1. cubic diamond (C), point defect Vac(C): HSE06 hybrid DFT (2+/+) CTL above the VBM 0.39 eV, (2+/+) CTL below the CBM 4.92 eV, (+/0) CTL above the VBM 0.98 eV, (+/0) CTL below the CBM 4.32 eV, (0/-) CTL above the VBM 2.06 eV, (0/-) CTL below the CBM 3.25 eV
2. Ag2BeSiS4 [I-4], point defect N(S): DD-RSH-CAM (remark: further charges may be stable) (0/-) CTL above the VBM 0.76 eV, (0/-) CTL below the CBM 3.17 eV